Computed values

CdTiSi$_2$O$_7$ (space group C2)
functional: revPBE
volume of the unit cell (22 atoms): 262.3 Å³

TaO2 (space group P21/c)
functional: r2SCAN+D3(BJ)-ATM
volume of the unit cell: 139.3 Å³
number of formula units Z: 4

KB$_5$C (space group P4mm)
functional: r2SCAN meta-GGA
volume of the unit cell: 70.00 Å³
number of formula units Z: 1

Ca$_5$Bi$_2$OSe (space group P4/mmm)
functional: MACE-MPA-0 (machine-learned potential)
volume of the unit cell: 251.4 Å³
number of formula units Z: 1
volume per atom: 27.93 Å³